compound & space group & method & result \\
\hline
VIr3 & Pm-3m & LDA & unit cell volume (Z = 1) 53.61 Å³ \\
Ni3In & Pm-3m & GGA-PBEsol & unit cell volume 49.90 Å³; number of formula units Z 1; volume per atom 12.48 Å³ \\
RbKPdCl$_4$ & Pmmm & vdW-DF2 & unit-cell volume (7 atoms) 222.4 Å³ \\
lanthanum borate & Pnma & r²SCAN & volume of the conventional unit cell (20 atoms) 248.0 Å³ \\
K2TaNbO6 & Fm-3m & r²SCAN & volume of the conventional unit cell 517.2 Å³; number of atoms in the cell 40; volume per atom 12.93 Å³ \\
Ba$_3$Al$_2$Sb$_4$ & Pnma & r2SCAN+rVV10 & cell volume (Z = 4) 1243 Å³; volume per atom 34.53 Å³ \\
Ba2SrZr2PbO9 & P-3m1 & SevenNet-0 (machine-learned potential) & unit cell volume 232.2 Å³; number of atoms in the cell 15 \\
Ti$_3$O & Cmmm & r²SCAN & unit cell volume 106.8 Å³; number of atoms in the cell 8; volume per atom 13.35 Å³ \\
HfZr3Ga4Sb4 & I4mm & r2SCAN-L & unit cell volume 523.1 Å³; number of atoms in the cell 24 \\
Gd$_2$Pd$_6$In & P-3m1 & r²SCAN & unit cell volume 170.9 Å³; number of formula units Z 1 \\
manganese telluride & Pm-3m & r²SCAN & cell volume V (2 atoms) 45.80 Å³ \\
Y$_2$Ir$_2$In & Immm & MS-PBEl & cell volume V 215.0 Å³; number of atoms in the cell 10 \\